Simulation summary

* MnNi3 (P63/mmc), (0001) surface, 8.1 Å film: HISS theoretical band gap 0.00 eV; vs experiment: bulk MnNi3 (ordered fcc, Pm-3m): band gap 0 eV (metallic, no gap)